Q: What does r²SCAN give for rock-salt TlBr (Fm-3m)?
A: The cell volume V (Z = 4) is 298.7 Å³.

Q: What does r²SCAN give for tetragonal FeRh4In3 (P4/mmm)?
A: The unit cell volume is 125.5 Å³ and the number of formula units Z is 1.

Task: estimate the r²SCAN result for hexagonal LaPd5 (P6/mmm).
Answer: volume of the conventional unit cell 110.6 Å³, number of formula units Z 1 and volume per atom 18.43 Å³

Task: estimate the GGA-PBEsol result for SrAgBi (P63/mmc).
Answer: unit cell volume (Z = 2) 174.2 Å³ and volume per atom 29.03 Å³